Computed values

At the DFT-HSE06 level, the Al 2p3/2 core level of ordered Ga0.75Al0.25Sb (P-43m, No. 215) shows an EB referred to the valence-band maximum (VBM) of 73.05 eV.
According to r2SCAN+rVV10, La5IrSe4 (I4/mmm, No. 139) has a number of electrons in occupied 4p states per Se atom of 4.5 and a band center ε_4p − EF of occupied Se states of -4.29 eV.
According to DFT-PBEsol, Na2H4GaO4Cl (P4/nmm, No. 129) (remark: doubtful) has a hole conductivity effective mass (directional harmonic mean) of 4.196 m₀.
According to r2SCAN+rVV10, Tl4SnS4 (C2/m, No. 12) has a bulk modulus B0 of 29 GPa.
According to DFT-r2SCAN, YTa2B6 (P6/mmm, No. 191) has a colour parameter L* of 75, a CIELAB a* (+ red, − green) of 1, a color parameter b* of 1 and a chroma (C*ab) of 2.
At the r2SCAN+rVV10 level, the (10-1) surface of C16H20Cl2FeMnN6O2 (P-1, No. 2) (terminated by 3 H, with H beneath, from the bulk band edges) shows a CBM depth below vacuum of 1.66 eV.
According to B3PW91, Sr2CdO3 (I4/mmm, No. 139) (at 4 GPa) has a computed lowest direct band-gap energy E_dir of 3.716 eV.
According to HISS+SOC, the (11-20) surface of LiLuTe2 (R-3m) (18.9 Å film) has a CBM depth below vacuum of 3.46 eV.
At the DFT-r2SCAN level, ScTiCo (P-62m, No. 189) shows an interband imaginary permittivity ε″ at 3 eV of 22 and an interband imaginary permittivity ε″ at 5 eV of 7.3.
At the r2SCAN+U level, MgInVO4 (P4122, No. 91) shows an rms thermal displacement of O atoms parallel to c at 298 K of 0.075 Å and a 298 K rms displacement ⟨u_⊥c²⟩^(1/2) of oxygen atoms of 0.073 Å.
At the DFT-r2SCAN level, γ-Bi2MoO6 shows a refractive index for polarisation parallel to the a-axis of 2.426, a n (E ∥ b) of 2.454 and a refractive index for polarisation parallel to the c-axis of 2.358.
At the DFT-r2SCAN level, Ru2Zn6Ga (C2/m, No. 12) shows a mean Bader charge on ruthenium atoms of -0.58 e, a mean Bader charge on zinc atoms of 0.14 e and a mean Bader charge on gallium atoms of 0.33 e.
At the CHGNet 0.3.0 (machine-learned potential) level, K2NiF4-type Sr2TiO4 (+1% biaxial strain in the (001) plane) shows a strain energy per atom of 1.730 meV per atom and a mean biaxial stress (tension positive) of 1.927 GPa.
According to r2SCAN with HSE06 band edges, F vacancy in BaPbF6 (R-3) has a zero-phonon energy for hole capture at a centre of charge 0 of 3.74 eV, a dFC (hole capture, initial charge state 0) of 1.78 eV, a mean phonon energy ħω for hole capture at q = 0 of 40 meV, a classical hole capture barrier (q = 0) of 0.55 eV, a peak photon energy emitted if hole capture by the 0 charge state is radiative of 1.97 eV and a free-to-bound emission linewidth at 300 K (hole capture in charge state 0) of 0.78 eV.
According to r2SCAN+rVV10, the (11-20) surface of La3WO6Cl3 (P63/m, No. 176) has a surface formation energy of 0.78 J/m².
According to DFT-r2SCAN, LiLa4RhO8 (Cmmm, No. 65) has a maximum integrated spin magnetization within an atomic sphere of 1.05 μ_B.